rev-vdW-DF2 run on La2PtCu3Al4 (P-4m2), Si substituting for Al (site 2 of 3), 1 in 16 finished: density of states N(E) averaged over approximately E_F ± 0.4 eV = 0.616 states/eV per atom
r²SCAN run on Mg3Rh3Zn (Cmmm) finished: elastic tensor component C44 = 51.1 GPa, elastic tensor component C55 = 57.9 GPa, elastic tensor component C66 = 41.1 GPa
rMGGAC run on Au2InBi (P4/mmm), uniaxial strain ε = -0.75% along [100] (remark: doubtful: the run may have ended in a false, metastable or unconverged electronic or spin state) finished: density of states N(E) averaged over approximately E_F ± 0.2 eV = 0.412 states/eV per atom, average electron speed at the Fermi level = 10.18 10⁵ m/s
r²SCAN run on ThCoGa4 (Cmcm) finished: interband imaginary permittivity ε″ at 3 eV = 18, interband imaginary permittivity ε″ at 5 eV = 9.2